compound & symmetry & method & remark & directionally averaged hole effective mass (harmonic mean) [mₑ] \\
\hline
triclinic ordered MgAl0.5Ga1.5S2Se2 & P1, #1 & HSE06 & doubtful & 1.036 \\